First-principles data

BiIn2WO8 (Cmmm) by DFT (r2SCAN) -> N_6s(E$_F$) of Bi in states/(eV·Bi atom) 0.31, N_6p(E$_F$) of Bi in states/(eV·Bi atom) 0.019, N_5s(E$_F$) of In in states/(eV·In atom) 0.005, N_5p(E$_F$) of In in states/(eV·In atom) 0.010, N_5d(E$_F$) of W in states/(eV·W atom) 0.15, N_2p(E$_F$) of O in states/(eV·O atom) 0.11
Ca2LaZn2Ga2 (R-3m) by DFT (r2SCAN) -> N_3d(E$_F$) of Ca in states/(eV·Ca atom) 0.39, N_5d(E$_F$) of La in states/(eV·La atom) 1.07, N_4f(E$_F$) of La in states/(eV·La atom) 0.073, N_3d(E$_F$) of Zn in states/(eV·Zn atom) 0.010, N_4s(E$_F$) of Ga in states/(eV·Ga atom) 0.011, N_4p(E$_F$) of Ga in states/(eV·Ga atom) 0.36
Pd8Al17Si4 (I41/a) by DFT (r2SCAN) -> N_4d(E$_F$) of Pd in states/(eV·Pd atom) 0.15, N_3p(E$_F$) of Al in states/(eV·Al atom) 0.19, N_3p(E$_F$) of Si in states/(eV·Si atom) 0.22
Ga$_4$Sc$_2$Y (Immm) by DFT (r2SCAN) -> N_4d(E$_F$) of Y in states/(eV·Y atom) 0.67, N_3d(E$_F$) of Sc in states/(eV·Sc atom) 1.21, N_4s(E$_F$) of Ga in states/(eV·Ga atom) 0.022, N_4p(E$_F$) of Ga in states/(eV·Ga atom) 0.22
MgAg5Au6 (Cmmm) by DFT (r2SCAN) -> N_4d(E$_F$) of Ag in states/(eV·Ag atom) 0.040, N_5d(E$_F$) of Au in states/(eV·Au atom) 0.080
In$_5$Sc (Cmmm) by DFT (r2SCAN) -> N_3d(E$_F$) of Sc in states/(eV·Sc atom) 0.97, N_5s(E$_F$) of In in states/(eV·In atom) 0.11, N_5p(E$_F$) of In in states/(eV·In atom) 0.29
Rh$_2$Hf$_2$Mg (P4/mbm) by DFT (r2SCAN) -> N_5d(E$_F$) of Hf in states/(eV·Hf atom) 0.81, N_4d(E$_F$) of Rh in states/(eV·Rh atom) 0.32
ZnCo$_2$V (Fm-3m) by DFT (r2SCAN) -> N_3d(E$_F$) of V in states/(eV·V atom) 0.54, N_3d(E$_F$) of Co in states/(eV·Co atom) 0.32, N_3d(E$_F$) of Zn in states/(eV·Zn atom) 0.013
CaZnSn (Pnma) by DFT (r2SCAN) -> N_3d(E$_F$) of Ca in states/(eV·Ca atom) 0.19, N_3d(E$_F$) of Zn in states/(eV·Zn atom) 0.005, N_5s(E$_F$) of Sn in states/(eV·Sn atom) 0.011, N_5p(E$_F$) of Sn in states/(eV·Sn atom) 0.19
ordered HgTe$_{0.25}$Se$_{0.75}$ (Pmn2$_1$) by r²SCAN+rVV10 -> N_5d(E$_F$) of Hg in states/(eV·Hg atom) 0.001, N_5s(E$_F$) of Te in states/(eV·Te atom) 0.00, N_5p(E$_F$) of Te in states/(eV·Te atom) 0.011, N_4p(E$_F$) of Se in states/(eV·Se atom) 0.009
In$_2$Ti$_3$Mg$_3$ (Amm2) by DFT (r2SCAN) -> N_3d(E$_F$) of Ti in states/(eV·Ti atom) 0.67, N_5s(E$_F$) of In in states/(eV·In atom) 0.011, N_5p(E$_F$) of In in states/(eV·In atom) 0.23
Al$_6$ZnTi (P4/mmm) by DFT (r2SCAN) -> N_3d(E$_F$) of Ti in states/(eV·Ti atom) 1.29, N_3d(E$_F$) of Zn in states/(eV·Zn atom) 0.012, N_3p(E$_F$) of Al in states/(eV·Al atom) 0.19